Computed values

r2SCAN meta-GGA gives As₂O₆Pd (P3̄1m, #162) a mean Bader charge (Pd) of 1.24 e, a mean Bader charge (As) of 2.87 e and a mean Bader charge (O) of -1.16 e.